crystal & symmetry & system & method & remark & result \\
\hline
Ti6O11(OH)2 & C2/m & - & r2SCAN & - & C46 2.0 GPa \\
Sc-Ga-Al compound Sc2Ga2Al & P4/mbm & - & r2SCAN & - & compression modulus 90 GPa \\
orthorhombic strontium hafnate & Pnma & indium-on-hafnium substitution, 1-in-8 replacement & r2SCAN & doubtful & substitutional energy 8.35 eV \\
strontium gold sulfide SrAu2S2 & I41/amd & strontium-site vacancy & HSE06 & further charges may be stable & E(0/1−) - E_VBM 0.05 eV; E_CBM - E(0/1−) 2.37 eV; E(1−/2−) - E_VBM 0.21 eV; E_CBM - E(1−/2−) 2.22 eV \\
V-Mo-Ru compound V14MoRu & P4/mmm & - & r2SCAN & - & modulus of rigidity (G) 46.3 GPa; Young's modulus E 129 GPa; Poisson's ratio (μ) 0.39; ρ 7.06 g/cm^3; K 192 GPa \\
Ga4SnSb2Se & I-42m & - & HSE06, with r2SCAN's spin-orbit correction & - & computed bandgap of the PV cell absorber 0.56 eV \\
BaV2O2F8 & P622 & - & HSE06 & - & computed min. direct gap 5.59 eV; ρ 2.43 g/cm^3; energy relative to competing phases -37 meV/atom \\
strontium mercury fluoride SrHg2F8 & I-4 & temperature: 300 & Boltzmann equation in r2SCAN & without scattering by spins & average lattice thermal conductivity at 300 K (r2SCAN) 0.577 W/mK; lowest directional κ_L at 300 K (r2SCAN, phonon BTE) 0.49 W/mK; κ_ph anisotropy ratio (max/min, 300 K, r2SCAN-BTE) 1.26 \\
MgLa on CdZnTe2(001) & - & - & r2SCAN & - & specific interfacial energy -1.72 J m⁻² \\
Ca-Ag-Sn compound CaAg6Sn2 & P4/mmm & - & PBEsol & - & mean atomic volume 20.7 Å³ per atom \\
(1 0 0)-oriented ZnVSF5 surface & P-1 & terminated by a half layer of F, with a half layer of F, a half layer of V, a half layer of F, F, a half layer of F and S beneath & r2SCAN & - & surface relaxation Δz of the outer F atoms (relative to the slab center, outward positive) -0.15 Å \\
sodium cadmium osmium oxide Na3Cd3OsO8 & R-3m & - & r2SCAN & - & N(E_F) 0.32 per eV per atom \\